Simulation summary

## K2LiLuBi2 (P-4m2)
r²SCAN+rVV10 results
M_tot per f.u.: 0.00 Bohr magnetons